MgCd3O4 (space group P-43m) by LAK → volume of the conventional unit cell 125.4 Å³, number of formula units Z 1, volume per atom 15.67 Å³
Hf2SnO2 (space group I4/mmm, No. 139) by r2SCAN → unit cell volume (Z = 2) 155.1 Å³
TiZrC2 (space group P4/mmm) by PET-OMAD-S (machine-learned potential) → unit cell volume 45.65 Å³, number of formula units Z 1
Ba2PdH4 (space group P1, No. 1) by r2SCAN+rVV10 → cell volume 998.5 Å³, number of atoms in the cell 56, volume per atom 17.83 Å³
CdSnGeAsP (space group P1, No. 1) by HSEsol → unit cell volume 116.5 Å³, number of atoms in the cell 5
LaIn3 (space group Pm-3m, No. 221) by PBEsol → unit-cell volume 104.1 Å³, number of atoms in the cell 4, volume per atom 26.03 Å³
GdPtIn (space group P-62m, No. 189) by r2SCAN → volume of the unit cell (9 atoms) 199.0 Å³, volume per atom 22.11 Å³
epsilon-HFeO2 by r2SCAN → unit cell volume (8 atoms) 66.91 Å³, volume per atom 8.364 Å³
Rb2CuTaS4 (space group Fddd, No. 70) by r2SCAN → conventional cell volume (64 atoms) 1818 Å³
La2MnGe6 (space group Amm2, No. 38) by r2SCAN → unit cell volume 399.1 Å³, number of atoms in the cell 18
SrAg2Ge2 (space group I4/mmm, No. 139) by r2SCAN → volume of the conventional unit cell (10 atoms) 215.0 Å³
rhombohedral perovskite potassium niobate by vdW-DF2 → cell volume (hexagonal axes, Z = 3) 210.2 Å³, volume per atom 14.01 Å³